First-principles data

When Rb2PtAs2 in Cmcm is calculated with r2SCAN+SOC (remark: The undoped crystal's own electrons and holes change the coefficient by 10 μV/K or more up to 10¹⁹ per cm³ at 600 K and up to 10²⁰ at 900 K, and the second set's often at heavier doping and lower temperature too. Those values, of which some even have their sign reversed, hang on the gap, and on giving electrons and holes the same relaxation time. r2SCAN usually makes a gap too narrow), the intrinsic S_cc(300 K) is 844 μV/K, the intrinsic S_cc(600 K) is 486 μV/K and the intrinsic S_cc(900 K) is 351 μV/K.
We ran PBEsol on K2Mg3P4Sn in C222, no. 21 and found that its min. optical phonon freq. at Γ (imag. as negative) is 52.56 cm^-1, its ε_∞ (isotropic average) is 6.957, its lattice thermal conductivity (κ_xx + κ_yy + κ_zz)/3 at 300 K is 1.311 W/(m·K), its lattice thermal conductivity (κ_xx + κ_yy + κ_zz)/3 at 300 K with one isotope per element is 1.326 W/(m·K) and its zero-frequency electronic refractive index (directional average) is 2.638.